DFT results

When ZrTiNb2N5 (space group Cm) is calculated with r2SCAN, the net magnetic moment is 0.00 μB per formula unit.
When B1 Mo4 P3 (space group P6$_{3}$/mmc) is calculated with PBEsol, the net magnetic moment is 0.00 μB per formula unit.
We ran r2SCAN+rVV10 on Cl3 Ge1 Na1 (space group R3c) and found that its net magnetic moment is 0.00 μB per formula unit.
We ran r2SCAN+rVV10 on Ga2 Mg2 S1 Se4 (space group P$\bar{3}$m1) and found that its net magnetic moment is 0.00 μB per formula unit.
We ran r2SCAN on Al1 Mn2 Ru1 (space group F$\bar{4}$3m) and found that its net magnetic moment is 0.00 μB per formula unit.
We ran r2SCAN on HoRh3O6 (space group C2/m) (remark: 4f moments left out) and found that its net magnetic moment is 0.00 μB per formula unit.
When Co1 La1 Sn3 (space group Cmmm) is calculated with r2SCAN, the net magnetic moment is 0.91 μB per formula unit.
When C3 Hf2 Nb1 (space group P$\bar{3}$m1) is calculated with r2SCAN+rVV10, the net magnetic moment is 0.00 μB per formula unit.
When As1 Hf2 Ni1 (space group P2$_{1}$/m) is calculated with r2SCAN, the net magnetic moment is 0.00 μB per formula unit.
When Br6 Cs2 Mn1 Sr1 (space group Fm$\bar{3}$m) is calculated with MS0 (remark: another spin order may be lower), the net magnetic moment is 5.0 μB per formula unit.
When rutile-type RuO$_{2}$ is calculated with PBEsol, the net magnetic moment is 0.00 μB per formula unit.
We ran HISS on Al3 Pd2 U1 (space group P6/mmm) (remark: not the ground state) and found that its net magnetic moment is 2.84 μB per formula unit.
When In2 Ni1 Y5 (space group Pbam) is calculated with r2SCAN, the net magnetic moment is 0.22 μB per formula unit.
When RbNa2SbS4 (space group I-42m) is calculated with r2SCAN+rVV10, the net magnetic moment is 0.00 μB per formula unit.
When Ag1 Fe3 (space group Pm$\bar{3}$m) is calculated with PBEsol, the net magnetic moment is 7.53 μB per formula unit.
When Ni1 O6 P2 (space group C2/c) is calculated with r2SCAN+U, the net magnetic moment is 0.00 μB per formula unit.
When B2 Dy1 Re1 (space group Pnma) is calculated with r2SCAN (remark: 4f moments left out), the net magnetic moment is 0.00 μB per formula unit.
We ran r2SCAN on Fe1 Ga6 Ge2 (space group P$\bar{6}$2m) and found that its net magnetic moment is 0.00 μB per formula unit.
We ran optB88-vdW on TiAl3-type VPd$_{3}$ (remark: other calculations of this phase find no net moment) and found that its net magnetic moment is 0.59 μB per formula unit.
We ran r2SCAN on Mg1 Ni8 Zr3 (space group R3m) and found that its net magnetic moment is 0.00 μB per formula unit.
We ran r2SCAN on Mo3Ga2C (space group P4132) and found that its net magnetic moment is 0.00 μB per formula unit.
We ran r2SCAN on Au12 Ga7 La2 (space group P$\bar{6}$) and found that its net magnetic moment is 0.00 μB per formula unit.
We ran HSE06 on Tl2SnF6 (space group P-3m1) and found that its net magnetic moment is 0.00 μB per formula unit.
When As1 N2 U2 (space group P$\bar{3}$m1) is calculated with r2SCAN, the net magnetic moment is 3.0 μB per formula unit.
When CdCl2-type NiCl$_{2}$ is calculated with rVV10 (remark: other calculations of this phase find no net moment), the net magnetic moment is 2.00 μB per formula unit.
We ran r2SCAN+U on Cr1 Cu1 F6 Sr1 (space group P2$_{1}$) (remark: the magnetic order is undecided) and found that its net magnetic moment is 0.00 μB per formula unit.
We ran PBEsol on Au2 Li1 Mn1 (space group Fm$\bar{3}$m) (remark: another spin order may be lower) and found that its net magnetic moment is 4.08 μB per formula unit.
When C6H14Cl4CoN2 (space group P21/c) is calculated with r2SCAN+D3(BJ) (remark: another spin order may be lower), the net magnetic moment is 3.00 μB per formula unit.
We ran optB86b-vdW on Ag1 Ca1 (space group Cmcm) and found that its net magnetic moment is 0.00 μB per formula unit.
When La5 Mo2 O12 (space group C2) is calculated with r2SCAN+U, the net magnetic moment is 0.00 μB per formula unit.
We ran r2SCAN on B4 Fe1 Mn3 (space group Pm) and found that its net magnetic moment is 8.23 μB per formula unit.
When Be1 Cu1 F6 Tl2 (space group Cmcm) is calculated with r2SCAN, the net magnetic moment is 1.0 μB per formula unit.